Simulation summary

Ti₃Al(0001)/HfS₂(0001) junction by r2SCAN+rVV10 (remark: this method failed a lab check: work of separation) -> work of separation 1.88 J/m2
tetragonal Rb₂PuTa₂O₇ (I4/mmm) by r2SCAN+U -> main component Vzz of the EFG tensor at Rb 3.02 ×10²¹ V/m², η of the EFG at Rb 0.07, magnitude of CQ(Rb) 9.75 MHz, maximum rubidium nuclear quadrupole resonance (NQR) frequency 4.88 MHz, main component Vzz of the EFG tensor at Ta -20.3 ×10²¹ V/m², η of the EFG at Ta 0.19
triclinic AgAl₆ (P-1) by DFT-r2SCAN -> (ρλ)_max (worst transport axis) 8.04 ×10⁻¹⁶ Ω m²
La4InGa2 (R-3m), (10-11) surface, 13.4 Å film by DFT-HSE06 -> WF 2.66 eV
Cs2NpO4 (I4/mmm) by DFT-r2SCAN -> electron effective mass for density of states calculations 6.6 m0, effective density of states for electrons at T = 300 K 4.3e+20 cm⁻³, energy offset of the next same-spin conduction band 0.00 eV, valence band DOS mass 41 m0, effective density of states in the valence band at 300 K 6.7e+21 cm⁻³, separation of the two highest valence bands in the VBM spin channel 0.31 eV
monoclinic Sc₄CNSe₂ (P2/m) by DFT-r2SCAN -> shear modulus G 90.6 GPa, Young's modulus of elasticity 220 GPa, ν 0.21, density 4.77 g/cc, B 129 GPa, universal elastic anisotropy index 0.03
monoclinic AgZnInSe₃ (Cm) by HSE06+D3 -> ΔEf -0.58 eV atom⁻¹
monoclinic SrBiGaO₅ (C2/c) by DFT-r2SCAN -> ΔEf -1.93 eV atom⁻¹